monoclinic Ta₂RuCN₂ (space group Pm, No. 6) | PBEsol+DMFT | Sommerfeld coefficient γ: 9.210 mJ/(mol K²)
tetragonal Sr₂RhAuN (space group P4/mmm, No. 123) | PBEsol+DMFT | Sommerfeld coefficient γ: 4.390 mJ/(mol K²)
Sr2IrRhN2 (space group Pmmm) | PBEsol+DMFT | Sommerfeld coefficient γ: 6.246 mJ/(mol K²)
tetragonal LaCoZn₆ (space group P4/mmm, No. 123) | PBEsol+DMFT (remark: not the ground state) | Sommerfeld coefficient γ: 20.696 mJ/(mol K²)
orthorhombic TaRhGa (space group Pnma, No. 62) | PBEsol+DMFT | Sommerfeld coefficient γ: 4.794 mJ/(mol K²)
monoclinic TiTa₅ (space group P2₁/m, No. 11) | PBEsol+DMFT | Sommerfeld coefficient γ: 24.342 mJ/(mol K²)
epsilon-Ni₃N, [11-20] axis strained by -3%, remaining dimensions unchanged | PBEsol+DMFT | Sommerfeld coefficient γ: 7.568 mJ/(mol K²)
trigonal Mo₂W₇ (space group P-3m1, No. 164) | PBEsol+DMFT | Sommerfeld coefficient γ: 10.548 mJ/(mol K²)